Computed values

## TbZrSb (I4/mmm, no. 139), (1 0 1) slab, Sb termination above Zr
r2SCAN+rVV10 results
work function: 4.26 eV

## Sc₃AsP₂ (Pnma, no. 62)
r2SCAN results
reflectance (450 nm): 40 %
reflectance (550 nm): 41 %
reflectance (633 nm): 42 %
reflectance (650 nm): 43 %

## La₂RuIrP₂O₂ (P-4m2, no. 115)
r2SCAN results
interband ε2 (3 eV): 8.6
interband ε2 (5 eV): 5.5

## C₂₈H₂₆N₄O₁₀S₂ (P-1, no. 2)
r2SCAN+rVV10 shifted to the HSE06 gap results
computed onset above band gap: 0.00 eV
onset of direct absorption at 10 per μm: 2.64 eV
direct absorption at 589 nm: 0.00 per μm
efficiency of an ideal solar cell 0.5 μm thick by direct absorption: 10.0 %

## HfPt2Se5Te (Cm)
r2SCAN+rVV10 results
lowest optical phonon at the zone centre (negative if imaginary): 43.88 cm⁻¹

## CaY₃Mn₄O₁₂ (Pm, no. 6)
r2SCAN+U results
remark: may be too low, without LO-TO splitting
highest phonon frequency: 586 cm-1

## La₈GeAs₃Se₄ (R-3m, no. 166), (0001) slab, half a plane of Se termination above 4 La
r2SCAN+rVV10 results
work function: 3.95 eV

## Co₁₀GaB₃ (Fm-3m, no. 225)
r2SCAN results
mean Bader charge (Co): 0.10 e
mean Bader charge (Ga): 0.45 e
mean Bader charge (B): -0.50 e

## Zr₂TiNiIr₂Al₃ (Amm2, no. 38)
r2SCAN results
absorption of a small sphere in water (400 to 700 nm): 12 μm²/μm³
absorption of a small sphere in water (700 to 1350 nm): 3.4 μm²/μm³

## Zr₄InC₂ (Cmcm, no. 63)
fully quasi-harmonic phonons in HSE06 (with r2SCAN's k-mesh correction) results
mean linear thermal expansion at 300 K in the full quasi-harmonic approximation by HSE06: 6.9 10⁻⁶/K

## InGa4NAs4 (R3m)
WC results
remark: doubtful: it includes the strain energy of another functional's geometry
formation energy: -0.25 eV/atom

## NiMnIn₂O₆ (P2₁/c, no. 14)
r2SCAN+U results
hole mass (along b): 1.0 m_e
hole mass (at 14° from a): 1.3 m_e
hole mass (at 14° from the normal to the ab plane): 11 m_e